First-principles data

SevenNet-l3i5 (machine-learned potential) gives NbTaLiNaO₆ [C2] a volume of the unit cell (20 atoms) of 269.6 Å³. r²SCAN+U gives Pt₃MnO₆ [Cmmm] a volume of the unit cell (Z = 2) of 228.8 Å³. r2SCAN predicts that AsAlN₂ [P3m1] has a volume of the unit cell of 114.4 Å³ and a number of formula units Z of 2. SevenNet-l3i5 (machine-learned potential) gives HfTiNiSi2 [I-4m2] a volume of the unit cell (Z = 2) of 151.2 Å³.